Simulation summary

compound & space group & functional & result \\
\hline
bismuth antimonide & Fm$\bar{3}$m & DFT-LDA & volume of the conventional unit cell 245.5 Å³; number of atoms in the cell 8; volume per atom 30.69 Å³ \\
PbSnTa2S4 & P-3m1 & r²SCAN & volume of the unit cell 171.8 Å³; number of atoms in the cell 8 \\
CoZrLiSi & P4$_2$/mmc & r²SCAN & unit-cell volume (8 atoms) 107.7 Å³ \\
RuVAs & F$\bar{4}$3m & r²SCAN & volume of the conventional unit cell (Z = 4) 190.1 Å³ \\
PdSeTe & Pca2$_1$ & GGA-PBE & unit cell volume 278.4 Å³; number of formula units Z 4 \\
AgCuSnBi & Pmm2 & PET-OMat-S (machine-learned potential) & unit-cell volume (8 atoms) 184.5 Å³; volume per atom 23.06 Å³ \\
ruthenium metal & - & PET-OMat-S (machine-learned potential) & unit cell volume 27.54 Å³; number of atoms in the cell 2 \\
IrTlF$_6$ & R$\bar{3}$m & r²SCAN & volume of the conventional unit cell (hexagonal axes, 24 atoms) 388.6 Å³ \\